{"formula": "SmMnSe2O6Cl", "sg": "P-1", "xc": "r2SCAN+U", "vibrational contribution to the free energy at 50 K [meV atom⁻¹]": 60, "vibrational contribution to the free energy at 100 K [meV atom⁻¹]": 57, "vibrational contribution to the free energy at 200 K [meV atom⁻¹]": 44, "vibrational contribution to the free energy at 298 K [meV atom⁻¹]": 23, "vibrational contribution to the free energy at 600 K [meV atom⁻¹]": -79, "vibrational contribution to the free energy at 1000 K [meV atom⁻¹]": -271}